First-principles data

Within r²SCAN+rVV10, WOSe2 (P4/mbm) is found to have a calculated band gap of 0.00 eV.
perovskite CaCrO3 was studied in HSE06 hybrid DFT, where its calculated band gap equals 2.17 eV.
joegoldsteinite (MnCr2S4) was studied in DFT (PBEsol) (remark: not the ground state), where its calculated band gap equals 0.00 eV.
Within HSE06 hybrid DFT, CdSnSSe (R3m) (on the lattice of PbSnSSe) is found to have a calculated band gap of 0.89 eV.
Within HSE06 hybrid DFT, hexagonal antiperovskite Ba3SbN (P63/mmc) is found to have a calculated band gap of 1.43 eV.
Within r2SCAN meta-GGA, MnIr3C (Pm-3m) is found to have a calculated band gap of 0.00 eV.
Y2TeF4 (R-3m) was studied in r2SCAN meta-GGA, where its calculated band gap equals 2.65 eV.
When unstrained BaS (rock salt, Fm-3m) is measured, the band gap is 3.8 eV (indirect). rock-salt BaS (Fm-3m) (under biaxial strain of +1.5% in the (111) plane) was studied in PBE0, where its calculated band gap equals 3.93 eV.
ordered InSe0.5S0.5 (P-3m1) was studied in PBE+D3(BJ), where its calculated band gap equals 0.57 eV.
Within DD-r²SCANH with spin-orbit coupling, NaSbO2 (C2/c) is found to have a calculated band gap of 3.03 eV.
BeMoO4 (F-43m) was studied in DFT-LDA, where its calculated band gap equals 4.20 eV.
PrSiB3 (Cmmm) was studied in DFT (PBE) (remark: 4f levels left out), where its calculated band gap equals 0.00 eV.
Within HSE06 hybrid DFT, LiVO2F2 (I4_1md) is found to have a calculated band gap of 4.54 eV.
Within PW91, ZrWN (P3m1) is found to have a calculated band gap of 0.00 eV.
Within r2SCAN meta-GGA, AgCuSc2S4 (I-4) is found to have a calculated band gap of 1.50 eV.
Within DFT (PBEsol), GaBP2 (P3m1) (under biaxial strain of +1.2% in the (0001) plane) is found to have a calculated band gap of 0.36 eV.
Experiment gives Ag (Fm-3m) at ambient pressure a band gap of 0 eV (a metal, no gap). face-centered cubic Ag (at 1.5 GPa) was studied in SCC-DFTB (tight binding), where its calculated band gap equals 0.00 eV.
CsBaPtAu (F-43m) was studied in HSE06 hybrid DFT, where its calculated band gap equals 0.00 eV.
Within HSE06 hybrid DFT, Na3AlH6 (P2_1/c) is found to have a calculated band gap of 4.06 eV.
Within r²SCAN+rVV10, ordered PbMg0.5Zn0.5Te2 (P3m1) is found to have a calculated band gap of 1.30 eV.
Na7Re2N7 (P-1) was studied in HSE06 hybrid DFT, where its calculated band gap equals 2.54 eV.
Within DFT (PBEsol), TcOsAl2 (P4/nmm) is found to have a calculated band gap of 0.00 eV.
NaMgSb (P4/nmm) was studied in HSE06@PBE, where its calculated band gap equals 1.55 eV.
As measured, PdS (P42/m) has a band gap of 1.6 eV. Within HSE06 hybrid DFT, PdS (P4_2/mmc) is found to have a calculated band gap of 0.98 eV.